HSE06 + spin-orbit coupling predicts that positive charge carriers (holes) in AgIn5Te8 (space group #111) has a maximum S²σ/τ at room temperature of 15 ×10¹⁰ W/(m K² s), a maximum S²σ/τ at 600 K of 29 ×10¹⁰ W/(m K² s) and a maximum S²σ/τ at 900 K of 37 ×10¹⁰ W/(m K² s).
r²SCAN + spin-orbit coupling predicts that positive charge carriers (holes) in BaMg2Hf2O7 (space group #139) has a maximum S²σ/τ at room temperature of 13 ×10¹⁰ W/(m K² s), a maximum S²σ/τ at 600 K of 26 ×10¹⁰ W/(m K² s) and a maximum S²σ/τ at 900 K of 40 ×10¹⁰ W/(m K² s).
HSE06 + spin-orbit coupling predicts that CB electrons in Ba3Ca2Si2N6 (space group #15) has a maximum S²σ/τ at room temperature of 3.0 ×10¹⁰ W/(m K² s) and a maximum S²σ/τ at 600 K of 7.4 ×10¹⁰ W/(m K² s).
r²SCAN + spin-orbit coupling predicts that CB electrons in K2CuAs (space group #63) has a peak relaxation-time-normalized power factor at room temperature with S at least 100 μV K⁻¹ in absolute value of 3.6 ×10¹⁰ W/(m K² s), a peak relaxation-time-normalized power factor at 600 K with S at least 100 μV K⁻¹ in absolute value of 12 ×10¹⁰ W/(m K² s) and a peak relaxation-time-normalized power factor at 900 K with S at least 100 μV K⁻¹ in absolute value of 32 ×10¹⁰ W/(m K² s).